orthorhombic Ca3Pd2Al9 (space group Immm, orthorhombic) by r2SCAN+rVV10 -> volume 19.1 Å^3/atom
Sr4SnTe5 (space group I4), 119Sn Mössbauer spectrum by r2SCAN+rVV10 -> tin isomer shift referenced to SnO2 or CaSnO3 3.73 mm/s, quadrupole splitting ΔEQ of Sn 0.59 mm/s, principal EFG component Vzz at the Sn site -7.10 ×10²¹ V/m², ηQ(Sn) 0.00
NbCu (space group P4/mmm) by r²SCAN -> DOS near EF (about ±0.2 eV) 0.845 states/eV per atom, average Fermi velocity 5.185 10⁵ m/s
orthorhombic LuAu3 (space group Pmmn, orthorhombic) by r²SCAN -> occupation n_5d per Lu atom 2.4, lutetium 5d band centre (filled states only, Fermi level at zero) -3.42 eV, occupation n_4f per Lu atom 14, lutetium 4f band centre (filled states only, Fermi level at zero) -5.15 eV, occupation n_5d per Au atom 9.6, gold 5d band centre (filled states only, Fermi level at zero) -4.75 eV
cubic CeCu6O8Br (space group Fm-3m, cubic) by r²SCAN -> θCW -114 K
tetragonal CdBeSe2 (space group I-42d, tetragonal) by r²SCAN -> mh* (ab plane) 0.75 m0, c-axis hole mass mh,c 0.64 m0
rhombohedral Ni3Se2(10-11)/cubic AlAs(110) by r2SCAN+rVV10 (remark: this method failed a lab check: work of separation) -> work of interfacial separation 0.72 J/m^2
triclinic C12H20Cl2ORuS (space group P-1, triclinic) by r2SCAN+rVV10 -> heat of formation -0.22 eV per atom